Simulation summary

At the r²SCAN level, potassium iridium silicide (KIrSi) (space group P4/nmm, #129) shows an ω_p (E ∥ a) of 2.73 eV, a b-axis plasma frequency of 2.73 eV and a plasma energy along the c direction of 0.12 eV.